{"compound": "intermetallic TaPt3", "space_group": "#59", "method": "r2SCAN", "average on-site force constant of Ta [N/m]": 177, "average on-site force constant of Pt [N/m]": 183}
{"compound": "SrCaO2", "space_group": "R-3m", "method": "r2SCAN", "average on-site force constant of Sr [N/m]": 141, "average on-site force constant of Ca [N/m]": 127, "average on-site force constant of O [N/m]": 104}